- Zr₂TaSe₆ in R3̄, #148, 2D sheet, 1 layer: r2SCAN+D3(BJ) (remark: doubtful: the average over energy may be far from the value at the Fermi level itself, and can even change the other way) mean density of states in a window of roughly ±0.2 eV centred on E_F 0.434 states/eV per atom
- Ti3MoN4 in P-6m2, on the lattice of W3MoN4: LDA mean density of states in a window of roughly ±0.2 eV centred on E_F 0.717 states/eV per atom
- Sc₃CPb in Pm3̄m, #221: r2SCAN+rVV10 mean density of states in a window of roughly ±0.2 eV centred on E_F 0.484 states/eV per atom
- Ti₂NiAl₃ in Cmmm, #65: GGA-PBEsol mean density of states in a window of roughly ±0.2 eV centred on E_F 0.771 states/eV per atom